Calculated properties

Within PET-OMat-S (machine-learned potential), RuCo$_5$ (space group No. 12) is found to have a unit cell volume of 137.2 Å³ and a number of atoms in the cell of 12.
Within r2SCAN meta-GGA, HfZr$_3$N$_2$ (space group No. 164) is found to have a unit cell volume of 193.6 Å³, a number of formula units Z of 2 and a volume per atom of 16.13 Å³.
Within PBE+U, EuBe2Si2O7 (space group Pmn21) is found to have a volume of the conventional unit cell of 267.1 Å³, a number of formula units Z of 2 and a volume per atom of 11.13 Å³.
Within r2SCAN meta-GGA, SrMnSO$_6$ (space group No. 149) is found to have a conventional cell volume of 105.1 Å³, a number of atoms in the cell of 9 and a volume per atom of 11.68 Å³.
CCl$_3$F$_3$Pb (space group No. 12) was studied in r2SCAN+D3(BJ), where its unit-cell volume equals 768.6 Å³ and its number of atoms in the cell equals 32.
Within HSE12, Co$_7$Ir (space group No. 123) (remark: doubtful: the cell isn't fully relaxed) is found to have a unit cell volume (8 atoms) of 99.09 Å³.
Within r2SCAN meta-GGA, La$_4$NdO$_3$ (space group No. 194) is found to have a cell volume V (16 atoms) of 362.2 Å³.
Nb$_2$Ru$_3$In (space group No. 123) was studied in r2SCAN+rVV10, where its unit cell volume equals 95.23 Å³ and its number of atoms in the cell equals 6.
Within r2SCAN+rVV10, PrBi$_2$O$_4$Cl (space group No. 123) is found to have a conventional cell volume of 138.9 Å³ and a number of formula units Z of 1.
Within SevenNet-0 (machine-learned potential), Ba$_2$IrO$_4$ (space group No. 10) is found to have a unit-cell volume (7 atoms) of 139.4 Å³ and a volume per atom of 19.91 Å³.
In$_3$AlP$_2$Sb$_2$ (space group No. 115) was studied in DFT-LDA, where its volume of the conventional unit cell (8 atoms) equals 219.6 Å³.
Within HSEsol, Tl$_6$SI$_4$ (space group No. 128) is found to have a volume of the unit cell (Z = 2) of 804.3 Å³ and a volume per atom of 36.56 Å³.
Within MACE-MPA-0 (machine-learned potential), GaAlNP (space group No. 160) is found to have a unit cell volume (hexagonal axes) of 190.7 Å³, a number of formula units Z of 3 and a volume per atom of 15.89 Å³.
Within r2SCAN meta-GGA, Cd3CaO4 (space group Cmmm) is found to have a cell volume V (16 atoms) of 213.1 Å³.
Within PET-MAD-S 1.6 (machine-learned potential), Sc$_6$S$_2$Se (space group No. 12) is found to have a conventional cell volume of 355.1 Å³ and a number of formula units Z of 2.
Within r2SCAN meta-GGA, Pd$_2$Si (palladium silicide) (space group No. 225) is found to have a conventional cell volume (12 atoms) of 184.3 Å³.